crystal	symmetry	theory	result
rhombohedral CdInAsS	R3m	DFT (r2SCAN)	unit cell volume (hexagonal axes) 324.1 Å³; number of atoms in the cell 12
tetragonal SrCuSeF	P4/nmm	DFT (r2SCAN)	unit cell volume (8 atoms) 144.8 Å³; volume per atom 18.10 Å³
FeCoPtNi	Pmmm	PET-OMat-S (machine-learned potential)	unit cell volume 49.57 Å³; number of formula units Z 1
rhombohedral manganese hafnium chloride MnHfCl$_6$	R$\bar{3}$	DFT (r2SCAN)	unit cell volume (hexagonal axes, Z = 3) 584.7 Å³